According to r2SCAN, orthorhombic RbKLi₂Cd₂Te₄ (C222, orthorhombic) has a cell volume V of 642.9 Å³, a number of formula units Z of 2 and a volume per atom of 32.15 Å³.

At the r2SCAN+rVV10 level, hexagonal GaAlSe₂ (P-6m2, hexagonal) shows a volume of the conventional unit cell of 198.1 Å³ and a number of formula units Z of 2.

According to MACE-MPA-0 (machine-learned potential), MgCuInTe3 (Cm) has a unit cell volume of 388.9 Å³, a number of atoms in the cell of 12 and a volume per atom of 32.41 Å³.

At the r2SCAN level, orthorhombic HfZrMo₂Si₂ (Pmc2₁, orthorhombic) shows a volume of the unit cell (12 atoms) of 199.8 Å³.

According to PBEsol, rhombohedral SrBi₂In₂O₇ (R32, rhombohedral) has a unit cell volume (hexagonal axes, 36 atoms) of 692.3 Å³.

At the r2SCAN+rVV10 level, cubic La₄RuAg (F-43m, cubic) shows a cell volume of 2733 Å³ and a number of formula units Z of 16.

According to MACE-MPA-0 (machine-learned potential), K2B2ZrO6 (R-3m) has a unit-cell volume (hexagonal axes, 33 atoms) of 452.4 Å³ and a volume per atom of 13.71 Å³.

According to LAK, orthorhombic CsBaBr₃ (Pnma, orthorhombic) has a unit cell volume of 833.3 Å³ and a number of formula units Z of 4.

According to PBEsol+U, 2H-YCuO₂ has a unit cell volume of 119.6 Å³, a number of formula units Z of 2 and a volume per atom of 14.95 Å³.

At the SevenNet-l3i5 (machine-learned potential) level, tetragonal Ba₂TiSnS₆ (P4mm, tetragonal) shows a volume of the unit cell of 268.5 Å³ and a number of formula units Z of 1.

At the HSE06 level, monoclinic Ta₃TiCu₆Ga₂ (Cm, monoclinic) shows a unit cell volume of 349.9 Å³, a number of formula units Z of 2 and a volume per atom of 14.58 Å³.

According to r2SCAN+rVV10, trigonal RaCe₂Te₃ (P-3m1, trigonal) has a unit cell volume (Z = 1) of 221.2 Å³ and a volume per atom of 36.86 Å³.